Calculated properties

| Formula | Space group | Case | Method | Remark | Result |
|---|---|---|---|---|---|
| Mg3CdS4 | P-43m | - | strained cells' levels (r2SCAN, without spin-orbit coupling) | - | deformation potential E_def of the valence band 1.5 eV |
| BiLiNaTl(1 0 1) surface | #129 | - | r2SCAN | - | surface ionization energy 3.58 eV |
| ordered In0.6Ga0.4P0.4Sb0.6 | #160 | - | PBEsol | - | lowest optical phonon frequency at Γ (imaginary shown as negative) 26.89 1/cm |
| HoN4Tm2Y | #10 | - | HSE06 | 4f levels left out | calculated band gap 0.99 eV |
| Cd2Hg2ZnSe5 | R3m | - | BEEF-vdW | - | atomic volume 29.8 Å3/atom |
| CaRhAl | P-62m | - | LDA | - | atomic volume 18.1 Å3/atom |
| Ca2Pd3AgSb4 | P-4m2 | neutral Sb vacancy (site 1 of 3), 30-atom cell, from the pure elements | r2SCAN+SOC | doubtful: it includes the strain energy of another functional's geometry | E_f 0.85 eV |
| Hg3CdTe4 | Pmn21 | - | r2SCAN+rVV10 | - | Hg root mean square displacement (1D RMSD) at 0 K 0.051 Å; Cd root mean square displacement (1D RMSD) at 0 K 0.051 Å; Te root mean square displacement (1D RMSD) at 0 K 0.044 Å |
| C12H15Cl3NO5P | #4 | - | r2SCAN+rVV10 | - | energy above hull (E_hull) 316 meV/atom; cohesion energy 4.52 eV/atom; density 1.76 g/cm3 |
| C2CsO6Sm | #15 | oxygen vacancy defect, site 8f at 0.24 0.47 0.37, in the growth that favours it most | r2SCAN with HSE06 band edges | further charges may be stable | E_form at the VBM (q = +2) -3.41 eV; E_form at the VBM (q = +1) -0.61 eV; E_form at the VBM (q = 0) 1.99 eV; E_form at the VBM (q = -1) 7.48 eV; E_form at the VBM (q = -2) 13.71 eV |
| La4Bi2AsS | Imma | - | r2SCAN+rVV10 | - | La-5d N(EF) per eV per La atom 0.52; La-4f N(EF) per eV per La atom 0.082; Bi-6s N(EF) per eV per Bi atom 0.001; Bi-6p N(EF) per eV per Bi atom 0.11; As-4s N(EF) per eV per As atom 0.003; As-4p N(EF) per eV per As atom 0.074 |
| MnO6SbSr2 | #87 | - | r2SCAN+U | - | Sr root mean square displacement (1D RMSD) at 0 K 0.040 Å; Mn root mean square displacement (1D RMSD) at 0 K 0.037 Å; Sb root mean square displacement (1D RMSD) at 0 K 0.028 Å; O root mean square displacement (1D RMSD) at 0 K 0.059 Å |
| Ca3MgO4 | Cmmm | (010) surface | r2SCAN | - | surface energy σ 0.79 J/m2 |
| Ba2O8P2Pd | #12 | - | r2SCAN | - | P–O nearest-neighbor distance 1.51 Å; Pd–O nearest-neighbor distance 2.02 Å; Ba–O nearest-neighbor distance 2.63 Å |
| La5AcN6 | C2/m | - | HSE06 | - | calculated band gap 0.72 eV |
| Be2TeSe | P-4m2 | holes | r2SCAN + spin-orbit coupling | - | Seebeck coefficient at room temperature and a carrier concentration of 1e+18 cm⁻³ 372 μV/K; Seebeck coefficient at room temperature and a carrier concentration of 1e+19 cm⁻³ 193 μV/K; Seebeck coefficient at room temperature and a carrier concentration of 1e+20 cm⁻³ 93 μV/K; Seebeck coefficient at room temperature and a carrier concentration of 1e+21 cm⁻³ 34 μV/K |